r2SCAN meta-GGA gives orthorhombic MgAl3GeN5 [C2221] a hydrostatic piezoelectric strain constant of 0.0 pC/N, a largest shear piezoelectric strain constant of 3.9 pC/N and a k²_max (thickness-shear mode) of 2.5 %.